At the DFT-r2SCAN level, Co2Zn [C2/m] shows a magnetisation of 1.12 T and a spin polarisation at Fermi level of -25 %.

According to r²SCAN+U, Cs2KUF8 [I-4m2] has a magnetisation of 0.047 T.

At the r²SCAN+rVV10 level, YbTc2O8 [P-3m1] shows a magnetisation of 0.001 T and a spin polarisation at Fermi level of -80 %.

According to r²SCAN+U, V(PO4)(OH) [P-1] has a magnetisation of 0.14 T.

According to DFT-r2SCAN, LaY2Ni [Cmcm] has a magnetisation of 0.10 T and a spin polarisation at Fermi level of 28 %.

According to r²SCAN+rVV10, C6H20CuN10 [P-1] has a magnetisation of 0.039 T.

At the r²SCAN+U level, Rb2UF6 [Immm] shows a magnetisation of 0.14 T.

At the DFT-r2SCAN level, La5InSn3 [P6_3/mcm] shows a magnetisation of 0.12 T and a spin polarisation at Fermi level of 46 %.

According to DFT-r2SCAN, Ti2MnGa [P4/mmm] has a magnetisation of 0.28 T and a spin polarisation at Fermi level of -22 %.

At the DFT-r2SCAN level, Ba8InGa2 [C2/m] shows a magnetisation of 0.024 T and a spin polarisation at Fermi level of 83 %.

According to DFT-r2SCAN, WFe14Al [P4/mmm] has a magnetisation of 2.07 T and a spin polarisation at Fermi level of -31 %.

At the DFT-r2SCAN level, LaMn3Ge2 [P6_3/mmc] shows a magnetisation of 0.32 T and a spin polarisation at Fermi level of -50 %.

According to r²SCAN+rVV10, CsLiPuBr5 [C2/c] has a magnetisation of 0.20 T.

At the r²SCAN+rVV10 level, Y5GaBi2 [Pbam] shows a magnetisation of 0.15 T and a spin polarisation at Fermi level of -1 %.

According to DFT-r2SCAN, CeGdOs2P2O2 [P4mm] has a magnetisation of 0.57 T and a spin polarisation at Fermi level of -66 %.

According to r²SCAN+U, Li2SrMnCl6 [R3] has a magnetisation of 0.25 T.

At the r²SCAN+rVV10 level, Tl3U3VS8 [R-3m] shows a magnetisation of 0.29 T and a spin polarisation at Fermi level of 100 %.

According to DFT-r2SCAN, Ti3TaMn2 [P4/mmm] has a magnetisation of 0.11 T and a spin polarisation at Fermi level of -45 %.

At the DFT-r2SCAN level, Ni7Cu3 [C2/m] shows a magnetisation of 0.44 T and a spin polarisation at Fermi level of -60 %. As measured, Cu0.3Ni0.7 (alloy) has a saturation magnetisation of 0.17 T (150 K, 23.4 nm thick film, at 4.5 kOe, polarized neutron reflectometry).

At the r²SCAN+rVV10 level, CsK2PtO2 [Pnnm] shows a magnetisation of 0.082 T.

According to DFT-r2SCAN, Fe3RhIr [Cmcm] has a magnetisation of 2.03 T and a spin polarisation at Fermi level of -68 %.

According to DFT-r2SCAN, Ni2Pt [I41/amd] has a magnetisation of 0.66 T and a spin polarisation at Fermi level of -80 %.

At the DFT-r2SCAN level, CaVRh2 [P4/mmm] shows a magnetisation of 0.14 T and a spin polarisation at Fermi level of -3 %.

At the r²SCAN+rVV10 level, C9H14GdN3O10 [P-1] shows a magnetisation of 0.24 T.